ZnSc$_2$Zr [P4/mmm] / r²SCAN / unit-cell volume 85.01 Å³ / number of atoms in the cell 4
Ti$_2$CrN$_3$ [I4/mmm] / PET-OMat-S (machine-learned potential) / unit-cell volume 112.1 Å³ / number of atoms in the cell 12 / volume per atom 9.342 Å³
LiAsSe$_2$ [Cc] / r2SCAN+rVV10 / unit-cell volume (Z = 4) 350.9 Å³ / volume per atom 21.93 Å³
zirconium nitride iodide [P4/nmm] / rev-vdW-DF2 / unit-cell volume (6 atoms) 131.8 Å³ / volume per atom 21.97 Å³
Ba$_7$AgCu$_8$Si$_{16}$O$_{48}$ [P1] / HSE / unit-cell volume (Z = 1) 1114 Å³
copper(II) sulphide [P4$_2$/mmc] / r2SCAN+D4 / unit-cell volume 70.40 Å³ / number of formula units Z 2
TiSn$_2$SSe$_5$ [P3m1] / rev-vdW-DF2 / unit-cell volume (9 atoms) 218.5 Å³
BaCu$_4$As$_2$ [R$\bar{3}$m] / PET-OMAD-S (machine-learned potential) / unit-cell volume (hexagonal axes, 21 atoms) 365.3 Å³
ordered Ba$_{0.5}$Ca$_{0.5}$O [Pmma] / PET-OMat-S+D3(BJ) (machine-learned potential) / unit-cell volume 142.3 Å³ / number of atoms in the cell 8
ordered Mg$_{0.5}$Zn$_{0.5}$Ni [Fm$\bar{3}$m] / GGA-PBEsol / unit-cell volume (16 atoms) 197.6 Å³ / volume per atom 12.35 Å³
RuCo6Ag3 [P3m1] / r²SCAN / unit-cell volume (10 atoms) 131.3 Å³
Mg$_2$TiSnO$_6$ [R3] / r²SCAN / unit-cell volume (hexagonal axes) 323.1 Å³ / number of atoms in the cell 30
MoNi5Zn4 [P4/mmm] / r²SCAN / unit-cell volume (10 atoms) 118.2 Å³ / volume per atom 11.82 Å³
Ca$_6$SeS$_5$ [C2/m] / GGA-PBEsol / unit-cell volume (Z = 2) 547.8 Å³
ordered BaSi$_{1.25}$Ge$_{0.75}$ [C2] / PET-OMat-S (machine-learned potential) / unit-cell volume (24 atoms) 647.8 Å³ / volume per atom 26.99 Å³
AlB2-type tungsten diboride [P6/mmm] / r²SCAN / unit-cell volume 26.24 Å³ / number of formula units Z 1
TiVC$_2$ [R$\bar{3}$m] / r²SCAN / unit-cell volume (hexagonal axes) 114.2 Å³ / number of atoms in the cell 12 / volume per atom 9.520 Å³
Mg$_2$Cd$_4$ZnS$_7$ [R$\bar{3}$m] / PET-OMAD-S (machine-learned potential) / unit-cell volume (hexagonal axes) 776.7 Å³ / number of formula units Z 3 / volume per atom 18.49 Å³
Na$_2$YScSe$_4$ [P2/m] / HSE / unit-cell volume 195.0 Å³ / number of formula units Z 1
BaNiSb [P2$_1$3] / GGA-PBEsol / unit-cell volume (Z = 4) 317.8 Å³
La$_2$AlTaO$_7$ [Cmmm] / GGA-PBEsol / unit-cell volume (Z = 2) 307.8 Å³
W$_2$O$_2$I$_7$Br [P1] / r2SCAN+rVV10 / unit-cell volume 364.8 Å³ / number of formula units Z 1 / volume per atom 30.40 Å³
KSrSb [F$\bar{4}$3m] / MS2 / unit-cell volume (12 atoms) 510.1 Å³
Ag$_3$CuPd$_2$Sn$_2$ [Pm] / r²SCAN / unit-cell volume 135.9 Å³ / number of formula units Z 1 / volume per atom 16.99 Å³